Computed values

Crystal, Space group, Case, Method, Result
alpha-NbO2, I41/a, -, r2SCAN, thermal pressure coefficient along the a axis at room temperature 1.3 MPa/K; thermal pressure coefficient along the b axis at room temperature 1.3 MPa/K; thermal pressure coefficient along the c axis at room temperature 1.9 MPa/K
AgCu₄Ta₃O₁₂, #2, -, r²SCAN+U, formation enthalpy -1.98 eV per atom
BaPt2Sn, Pnma, -, r2SCAN, volume 25.1 Å³/atom
AlInP₂ (112) [zincblende (110)] with a Ba₂MgWO₆ (110) overlayer, -, -, r²SCAN+rVV10, work of separation 0.96 J m⁻²; minimum atom–atom distance between film and substrate 1.80 angstrom; interfacial dipole -1.54 eV
LiAuSn, #194, -, r2SCAN, intraband plasma frequency 6.28 eV; root-mean-square Fermi velocity 10.7 ×10⁵ m/s; ρλ 14.0 ×10⁻¹⁶ Ω m²; lowest free-carrier plasma energy 5.57 eV; max. plasma freq. 7.50 eV; ρ × λ (best axis) 11.0 ×10⁻¹⁶ Ω m²
C₄H₁₄N₁₂O₂, #14, -, r²SCAN+rVV10, electron band mass 6.90 m₀
groatite (NaCaMn₂(HPO₄)₂(PO₄)), -, at 600 K, r²SCAN+U, lattice component of thermal conductivity (κl) 1.6 W/m-K; isotopically pure lattice thermal conductivity 1.6 W/m-K; κph with boundary scattering for 100 nm grains 1.5 W/m-K; lattice contribution to the thermal diffusivity 0.52 mm²/s; volumetric heat capacity at constant volume 3.07 MJ/(m³ K); heat-capacity-weighted mean anharmonic linewidth relative to frequency (%) 7.4
Ta₂Ru₃Pt₃, #47, -, r2SCAN, nearest-neighbour bond length d(Ta–Ru) 2.70 angstrom; nearest-neighbour bond length d(Ru–Pt) 2.73 angstrom; distance between nearest platinum atoms 2.74 angstrom